Computed values

Tb3Fe5O12 (space group Ia-3d) by r²SCAN+U -> fully spin-polarised energy range at the top of the valence band 0.12 eV, opposite-spin conduction band edge above the CBM 0.64 eV
trigonal Cs<sub>3</sub>MoCl<sub>6</sub> (space group P-31c, #163) by r²SCAN+U+rVV10 -> fully spin-polarised energy range at the top of the valence band 0.88 eV, opposite-spin conduction band edge above the CBM 0.45 eV
monoclinic Bi<sub>3</sub>(O<sub>2</sub>)(PO<sub>4</sub>)<sub>3</sub> (space group C2, #5) by r²SCAN -> fully spin-polarised energy range at the top of the valence band 0.16 eV, opposite-spin conduction band edge above the CBM 1.79 eV
monoclinic CuMgCoF<sub>6</sub> (space group C2/c, #15) by r²SCAN+U -> fully spin-polarised energy range at the top of the valence band 0.27 eV, opposite-spin conduction band edge above the CBM 2.64 eV
rhombohedral BaCo<sub>2</sub>(AsO<sub>4</sub>)<sub>2</sub> (space group R-3, #148) by r²SCAN+U -> fully spin-polarised energy range at the top of the valence band 0.27 eV, opposite-spin conduction band edge above the CBM 0.16 eV
trigonal BaMnPuO<sub>6</sub> (space group P-31c, #163) by r²SCAN+U -> fully spin-polarised energy range at the top of the valence band 0.48 eV, opposite-spin conduction band edge above the CBM 0.83 eV
Sc2VO5 (space group Pna21) by r²SCAN+U -> fully spin-polarised energy range at the top of the valence band 1.68 eV, opposite-spin conduction band edge above the CBM 0.81 eV
orthorhombic Na<sub>2</sub>BiCrF<sub>8</sub> (space group Cmmm, #65) by r²SCAN+U -> fully spin-polarised energy range at the top of the valence band 0.77 eV, opposite-spin conduction band edge above the CBM 0.50 eV
Ca2FeTa2O8 (space group C2/c) by r²SCAN+U -> fully spin-polarised energy range at the top of the valence band 1.04 eV, opposite-spin conduction band edge above the CBM 0.22 eV
monoclinic Ba<sub>3</sub>EuPa<sub>2</sub>O<sub>9</sub> (space group C2, #5) by r²SCAN -> fully spin-polarised energy range at the top of the valence band 3.63 eV, opposite-spin conduction band edge above the CBM 0.13 eV
monoclinic NaCrPuO<sub>6</sub> (space group C2/c, #15) by r²SCAN+U -> fully spin-polarised energy range at the top of the valence band 0.72 eV, opposite-spin conduction band edge above the CBM 0.05 eV
trigonal Fr<sub>3</sub>MoCl<sub>6</sub> (space group P-31c, #163) by r²SCAN+U+rVV10 -> fully spin-polarised energy range at the top of the valence band 0.87 eV, opposite-spin conduction band edge above the CBM 0.38 eV